Computed values

## La2YAg3 (space group P4/mmm)
r2SCAN results
ωp: 4.61 eV
rms electron group velocity at EF: 5.45 ×10⁵ m/s
ρ0λ product: 13.2 ×10⁻¹⁶ Ω m²
smallest principal plasma frequency: 3.92 eV
maximum plasma energy ħω_p: 4.92 eV
resistivity–mean free path product along the best axis: 11.8 ×10⁻¹⁶ Ω m²